First-principles data

crystal & symmetry & method & result \\
\hline
RbKTiCl6 & P312, trigonal & r2SCAN+rVV10 & distance to the next valence band 0.00 eV \\
Ni2MnTe3 & P21/m, monoclinic & r2SCAN & bulk modulus 21 GPa \\